Simulation summary

According to PET-OMat-S (machine-learned potential), TlCs₄I₃Cl₂ (space group No. 1) has a bulk elastic modulus of 9 GPa.
At the r²SCAN level, Zn₃Ag₂Pt (space group No. 65) shows a plasma energy ħω_p of 7.44 eV, a root-mean-square Fermi velocity of 10.6 ×10⁵ m/s, a ρλ of 9.72 ×10⁻¹⁶ Ω m², a plasma frequency along the direction where it is lowest of 7.13 eV, an ω_p,max of 7.62 eV and a figure of merit ρλ along the optimal transport axis of 9.28 ×10⁻¹⁶ Ω m².
According to r²SCAN, Ag7Ga3 (space group C2/m) has a plasma energy ħω_p of 6.92 eV, a root-mean-square Fermi velocity of 10.1 ×10⁵ m/s, a ρλ of 11.0 ×10⁻¹⁶ Ω m², a plasma frequency along the direction where it is lowest of 6.14 eV, an ω_p,max of 7.32 eV and a figure of merit ρλ along the optimal transport axis of 9.84 ×10⁻¹⁶ Ω m².
At the r²SCAN level, PbZnCs₂ (space group No. 63) shows a V/N of 45.3 Å³ per atom.